Formula & Space group & Case & Functional & Remark & Result \\
\hline
Bi$_4$Mg$_2$Ba$_3$ & C2/m, no. 12 & - & r2SCAN+rVV10 & - & L* 70; a* -1; CIELAB yellow-blue coordinate b* -4; C* 4 \\
amorphous Nb58Ti42 oxide & - & - & r2SCAN with HSE06's shift & a learned potential made the glass & computed optical gap E$_{opt}$ from Tauc extrapolation 4.045 eV; refractive index n at λ = 633 nm 2.289 \\
Ag2 Cl8 Rb1 Te1 & P$\bar{1}$ & - & r2SCAN+rVV10 & - & NN Ag–Cl separation 2.45 angstrom; NN Te–Cl separation 2.55 angstrom; NN Rb–Cl separation 3.28 angstrom \\
Ba$_8$Sb$_4$H$_2$O & I4/mmm, no. 139 & - & r2SCAN+rVV10 & has imaginary modes; without LO-TO splitting & maximum zone-center phonon frequency (no LO-TO splitting) 879 cm⁻¹ \\
W$_2$La$_3$Li$_3$O$_{12}$ & Ia-3d, no. 230 & (110) surface plane & r2SCAN & - & E$_{surf}$ 0.94 J m⁻² \\
HfNiTe & Cmcm, no. 63 & - & r2SCAN+rVV10 & - & imaginary dielectric function ε$_2$ (interband only) at 0.5 eV 18; imaginary dielectric function ε$_2$ (interband only) at 0.75 eV 8.6; imaginary dielectric function ε$_2$ (interband only) at 1 eV 6.3; imaginary dielectric function ε$_2$ (interband only) at 1.25 eV 6.7; imaginary dielectric function ε$_2$ (interband only) at 1.5 eV 5.7; imaginary dielectric function ε$_2$ (interband only) at 2 eV 11 \\
MgHgTe2 & P-4m2 & - & r2SCAN+rVV10 and r2SCAN & - & elastic constant C$_{11}$ 63.2 GPa; elastic constant C$_{12}$ 25.0 GPa; elastic constant C$_{13}$ 35.3 GPa; elastic constant C$_{33}$ 48.6 GPa; elastic constant C$_{44}$ 18.4 GPa; elastic constant C$_{66}$ 7.8 GPa \\
MgAl2Te3Se & P1 & - & HSE06 & - & high-frequency dielectric constant 5.99; n 2.45; Δn 0.048; sub-bandgap reflectance 0.176; optical polarizability 31.8 Å³ per formula unit \\
NaH$_3$As$_2$O$_7$ & C2/m, no. 12 & - & r2SCAN & - & mean Bader charge on sodium atoms 0.90 e; mean Bader charge on hydrogen atoms 0.64 e; mean Bader charge on arsenic atoms 2.87 e; mean Bader charge on oxygen atoms -1.22 e \\
Ti4GaSnC2 & P-6m2 & - & r2SCAN & - & average volume per atom 14.2 Å³ per atom \\
GaIn$_2$P$_2$As & I-4m2, no. 119 & (001)-plane biaxial strain: +1.5% & LDA & - & energy difference ΔE with respect to the unstrained lattice 3.235 meV/atom; mean biaxial stress (tension positive) 1.402 GPa \\
PdCeP & P6$_3$/mmc, no. 194 & - & r2SCAN & - & main component V$_{zz}$ of the EFG tensor at P -3.55 ×10²¹ V/m²; EFG asymmetry parameter η at the P site 0.00 \\
RbSb$_4$F$_{13}$ & I4/m, no. 87 & p-type carriers & r2SCAN + spin-orbit coupling & The holes are so heavy that they may hop rather than move in bands, which the calculation assumes & maximum PF/τ at room temperature 6.5 ×10¹⁰ W/(m K² s); maximum PF/τ at 600 K 8.7 ×10¹⁰ W/(m K² s); maximum PF/τ at 900 K 8.8 ×10¹⁰ W/(m K² s) \\
In$_2$CuAgSe$_4$ & I-42m, no. 121 & - & r2SCAN+rVV10 & - & root-mean-square displacement of silver along the c axis at 298 K 0.212 angstrom; root mean square atomic displacement (Ag, ⊥ c, 298 K) 0.171 angstrom; root-mean-square displacement of copper along the c axis at 298 K 0.153 angstrom; root mean square atomic displacement (Cu, ⊥ c, 298 K) 0.154 angstrom; root-mean-square displacement of indium along the c axis at 298 K 0.127 angstrom; root mean square atomic displacement (In, ⊥ c, 298 K) 0.118 angstrom \\
Mn$_7$VC & P4/mmm, no. 123 & double counting: fixed, bands: r2scan, kelvin: 600 & r2SCAN+DMFT at 600 K with a fixed double counting & - & magnetic-ion PDOS normalized to the total DOS at the poorer DMFT gap edge (0 when the gap is absent or determined by a wide band) 0.00 % \\
Al$_5$W & R32, no. 155 & +2.4% uniaxial deformation along [1-100] & HSE06 & - & average volume per atom 15.4 Å³ per atom \\
Pd5PbP & P4/mmm & - & r2SCAN & - & DOS at the Fermi level 0.37 per eV per atom \\
Bi$_2$BaO$_4$ & C2/m, no. 12 & substitutional germanium impurity at the bismuth site (GeBi) & the study of a defect in HSE06 (with r2SCAN+rVV10's lattice and size correction) & - & E$_C$ − E$_D$ (HSE06) 1.31 eV; defect acceptor ionization energy E$_A$ − E$_V$ calculated with HSE06 2.46 eV; HSE06 energy separation between the deepest defect level and the nearest band edge 1.31 eV \\
AlTa$_5$Si$_2$ & I4/mcm, no. 140 & - & r2SCAN & - & ω$_p$ 2.65 eV; RMS Fermi velocity 4.65 ×10⁵ m/s; bulk resistivity × electron mean free path 34.0 ×10⁻¹⁶ Ω m²; lowest free-carrier plasma energy 2.45 eV; ω$_p$,max 3.02 eV; product of resistivity and electron mean free path along the most favourable axis 27.3 ×10⁻¹⁶ Ω m² \\
zinc-blende cadmium(II) selenide & F-43m, no. 216 & - & r2SCAN+rVV10 and r2SCAN & - & average LO phonon energy 26 meV \\
Sr2CaMgSe4 & P2/m & at 600 K & r2SCAN+rVV10 & - & κ$_L$ along a 1.6 W/m-K; κ$_{lat}$ (b axis) 1.5 W/m-K; phonon thermal conductivity parallel to c 1.4 W/m-K \\
Sn$_4$Cu$_2$VZr & P4mm, no. 99 & lattice fixed to that of ZrVCu$_2$Ge$_4$ & r2SCAN & - & bulk modulus 260 GPa \\
C$_2$H$_6$MnO$_6$ & P2$_1$/c, no. 14 & - & r2SCAN+U+rVV10 & - & electron effective mass 6.90 m₀ \\
OsSrNa$_2$O$_6$ & P2$_1$/c, no. 14 & - & r2SCAN & - & E$_{hull}$ 24 meV/atom; cohesive energy 4.68 eV atom⁻¹; ρ$_{calc}$ 5.17 g/cm^3; E$_{form}$ (SOC) -1.765 eV atom⁻¹ \\